double perovskite LiPr$_2$OsO$_6$; r²SCAN; Li-site V$_{zz}$ -0.058 ×10²¹ V/m²; magnitude of C$_Q$(Li) 0.056 MHz; highest-frequency Li NQR line 0.029 MHz
NdRu2Ge2 (I4/mmm); r²SCAN; Ru-site V$_{zz}$ 4.28 ×10²¹ V/m²; η$_Q$(Ru) 0.00; magnitude of C$_Q$(Ru) 47.6 MHz; highest-frequency Ru NQR line 14.3 MHz; Ge-site V$_{zz}$ 8.03 ×10²¹ V/m²; η$_Q$(Ge) 0.00
BaMoOF$_4$ (Pbcm, no. 57); r2SCAN+U; Ba-site V$_{zz}$ -5.67 ×10²¹ V/m²; η$_Q$(Ba) 0.36; magnitude of C$_Q$(Ba) 32.3 MHz; highest-frequency Ba NQR line 16.5 MHz; Mo-site V$_{zz}$ -8.01 ×10²¹ V/m²; η$_Q$(Mo) 0.78
Mg10FeO11 (P-1); r2SCAN+U; Fe-site V$_{zz}$ 17.7 ×10²¹ V/m²; η$_Q$(Fe) 0.03
Sr$_3$EuRhO$_6$ (R$\bar{3}$c, no. 167); r²SCAN; O-site V$_{zz}$ 8.55 ×10²¹ V/m²; η$_Q$(O) 0.13; magnitude of C$_Q$(O) 5.29 MHz; highest-frequency O NQR line 1.58 MHz
TaFeRuIr (Pmmm); r²SCAN; Ru-site V$_{zz}$ 6.79 ×10²¹ V/m²; η$_Q$(Ru) 0.93; magnitude of C$_Q$(Ru) 75.5 MHz; highest-frequency Ru NQR line 20.2 MHz
C$_5$H$_9$NO (P2$_1$/c, no. 14); r2SCAN+rVV10; O-site V$_{zz}$ -13.8 ×10²¹ V/m²; η$_Q$(O) 0.38; magnitude of C$_Q$(O) 8.55 MHz; highest-frequency O NQR line 2.50 MHz; N-site V$_{zz}$ -8.07 ×10²¹ V/m²; η$_Q$(N) 0.13
Ca$_2$LaAl (P4mm, no. 99); r²SCAN; La-site V$_{zz}$ -3.63 ×10²¹ V/m²; η$_Q$(La) 0.00; magnitude of C$_Q$(La) 18.1 MHz; highest-frequency La NQR line 3.88 MHz; Al-site V$_{zz}$ -1.12 ×10²¹ V/m²; η$_Q$(Al) 0.00
Nb$_2$SiSe$_4$ (P2$_1$/c, no. 14); r2SCAN+rVV10; Si-site V$_{zz}$ -8.09 ×10²¹ V/m²; η$_Q$(Si) 0.51
Ga$_4$AsP$_3$ (P$\bar{4}$3m, no. 215); r²SCAN; Ga-site V$_{zz}$ 0.38 ×10²¹ V/m²; η$_Q$(Ga) 0.00; magnitude of C$_Q$(Ga) 1.56 MHz; highest-frequency Ga NQR line 0.782 MHz; As-site V$_{zz}$ 0.00 ×10²¹ V/m²; P-site V$_{zz}$ 0.55 ×10²¹ V/m²
BaErCuS$_3$ (Cmcm, no. 63); r²SCAN; Ba-site V$_{zz}$ -2.92 ×10²¹ V/m²; η$_Q$(Ba) 0.21; magnitude of C$_Q$(Ba) 16.7 MHz; highest-frequency Ba NQR line 8.40 MHz; Cu-site V$_{zz}$ -1.33 ×10²¹ V/m²; η$_Q$(Cu) 0.58
CuRh$_2$O$_4$ (I4$_1$/amd, no. 141); r²SCAN; O-site V$_{zz}$ -0.61 ×10²¹ V/m²; η$_Q$(O) 0.93; magnitude of C$_Q$(O) 0.378 MHz; highest-frequency O NQR line 0.101 MHz
Y$_3$Si$_2$ (Immm, no. 71); r²SCAN; Si-site V$_{zz}$ -3.43 ×10²¹ V/m²
Yb2O2(CN2) (P-3m1); r²SCAN; C-site V$_{zz}$ -4.18 ×10²¹ V/m²; η$_Q$(C) 0.00; O-site V$_{zz}$ -0.78 ×10²¹ V/m²; η$_Q$(O) 0.00; magnitude of C$_Q$(O) 0.482 MHz; highest-frequency O NQR line 0.145 MHz
Pb$_2$CrCl$_6$ (P2$_1$/c, no. 14); r2SCAN+U+rVV10; Pb-site V$_{zz}$ -7.46 ×10²¹ V/m²; η$_Q$(Pb) 0.85; Cr-site V$_{zz}$ -4.83 ×10²¹ V/m²; η$_Q$(Cr) 0.23; magnitude of C$_Q$(Cr) 17.5 MHz; highest-frequency Cr NQR line 8.85 MHz
MgZnTe$_2$ (Pmc2$_1$, no. 26); r2SCAN+rVV10; Mg-site V$_{zz}$ -0.21 ×10²¹ V/m²; η$_Q$(Mg) 0.25; magnitude of C$_Q$(Mg) 1.01 MHz; highest-frequency Mg NQR line 0.300 MHz; Zn-site V$_{zz}$ -0.41 ×10²¹ V/m²; η$_Q$(Zn) 0.76
NbCoIr$_2$ (Amm2, no. 38); r²SCAN; Co-site V$_{zz}$ 2.17 ×10²¹ V/m²; η$_Q$(Co) 0.68; magnitude of C$_Q$(Co) 22.1 MHz; highest-frequency Co NQR line 4.50 MHz
C12H14I2N2Zn (C2/c); r2SCAN+rVV10; N-site V$_{zz}$ -5.16 ×10²¹ V/m²; η$_Q$(N) 0.41; magnitude of C$_Q$(N) 2.55 MHz; highest-frequency N NQR line 2.17 MHz; Zn-site V$_{zz}$ -2.72 ×10²¹ V/m²; η$_Q$(Zn) 0.24
LiBiNpS4 (No. 74); r2SCAN+rVV10; Li-site V$_{zz}$ 0.008 ×10²¹ V/m²; η$_Q$(Li) 0.02; magnitude of C$_Q$(Li) 0.0073 MHz; highest-frequency Li NQR line 0.0037 MHz; Bi-site V$_{zz}$ 7.19 ×10²¹ V/m²; η$_Q$(Bi) 0.99
Ba$_2$(HF$_2$)(PF$_6$)F$_2$ (P$\bar{1}$, no. 2); r²SCAN; H-site V$_{zz}$ 0.84 ×10²¹ V/m²; η$_Q$(H) 0.14; magnitude of C$_Q$(H) 0.058 MHz; highest-frequency H NQR line 0.046 MHz
Ba4La2O12RuSb (C2/m, monoclinic); r²SCAN; La-site V$_{zz}$ -2.79 ×10²¹ V/m²; η$_Q$(La) 0.66; magnitude of C$_Q$(La) 13.9 MHz; highest-frequency La NQR line 2.84 MHz; Ru-site V$_{zz}$ -0.48 ×10²¹ V/m²; η$_Q$(Ru) 0.83
Gd$_3$ReO$_8$ (P2$_1$/c, no. 14); r²SCAN; Re-site V$_{zz}$ 11.3 ×10²¹ V/m²; η$_Q$(Re) 0.75; magnitude of C$_Q$(Re) 532 MHz; highest-frequency Re NQR line 147 MHz
Zr$_4$SnGeC$_2$ (P$\bar{6}$m2, no. 187); r²SCAN; C-site V$_{zz}$ 0.11 ×10²¹ V/m²; η$_Q$(C) 0.00
Cr$_3$AlC$_2$ (P6$_3$/mmc, no. 194); r²SCAN; Al-site V$_{zz}$ -4.05 ×10²¹ V/m²; η$_Q$(Al) 0.00; magnitude of C$_Q$(Al) 14.4 MHz; highest-frequency Al NQR line 4.31 MHz; C-site V$_{zz}$ 0.41 ×10²¹ V/m²; η$_Q$(C) 0.00